According to r²SCAN, Ca2CdTeO6 in P21/c has an n-type DOS effective mass of 0.44 mₑ, an effective density of states at the conduction band edge at 300 K of 7.3e+18 cm^-3, an energy separation to the next conduction band of 1.81 eV, a hole eff. mass of 3.8 mₑ, a m_dh* of 8.0 mₑ and a valence-band effective DOS at 300 K of 5.7e+20 cm^-3.

At the GGA-PBEsol level, LaZr3 in Pmm2 (remark: doubtful) shows an electrical resistivity at 300 K of 99.9 μΩ·cm.

According to r²SCAN, Hf1 Pd6 Sc1 in Fm-3m has a shear modulus of 84 GPa and an elastic modulus of 218 GPa.

According to HSE12s, Mo2 Nb1 W1 in Imm2 has an average volume per atom of 16.0 A^3/atom.